DFT results

crystal & space group & theory & result \\
\hline
InIrBa$_{4}$ & C2/c, #15 & r2SCAN meta-GGA & states at Fermi level with spin-orbit coupling 0.49 per eV per atom \\
Rh$_{4}$La$_{2}$SbAs$_{3}$ & P-4m2, #115 & r2SCAN meta-GGA & states at Fermi level with spin-orbit coupling 0.54 per eV per atom \\
RbAgI3 & Cmc21 & r2SCAN+rVV10 & states at Fermi level with spin-orbit coupling 0.11 per eV per atom \\
BiAu$_{2}$Mg$_{3}$ & P4/mmm, #123 & r2SCAN meta-GGA & states at Fermi level with spin-orbit coupling 0.31 per eV per atom \\
PtZr$_{6}$Sb$_{2}$ & P-62m, #189 & r2SCAN meta-GGA & states at Fermi level with spin-orbit coupling 0.64 per eV per atom \\
AlZn$_{2}$Hf & P4/mmm, #123 & r2SCAN meta-GGA & states at Fermi level with spin-orbit coupling 0.27 per eV per atom; cohesive energy with spin-orbit coupling 3.50 eV/atom \\
ZnAuHf$_{4}$N$_{2}$ & P-6m2, #187 & r2SCAN meta-GGA & states at Fermi level with spin-orbit coupling 0.41 per eV per atom \\
Al$_{6}$Ga$_{12}$W & R-3, #148 & r2SCAN meta-GGA & states at Fermi level with spin-orbit coupling 0.33 per eV per atom \\
Zn$_{6}$Au$_{3}$Ag & P2$_{1}$/m, #11 & r2SCAN meta-GGA & states at Fermi level with spin-orbit coupling 0.24 per eV per atom \\
GaIrY & Pnma, #62 & r2SCAN meta-GGA & states at Fermi level with spin-orbit coupling 0.71 per eV per atom \\
AuAg$_{2}$Zr & I-4m2, #119 & r2SCAN meta-GGA & states at Fermi level with spin-orbit coupling 0.60 per eV per atom \\
AlW$_{6}$Si & Pm-3, #200 & r2SCAN meta-GGA & states at Fermi level with spin-orbit coupling 0.45 per eV per atom; cohesive energy with spin-orbit coupling 6.79 eV/atom \\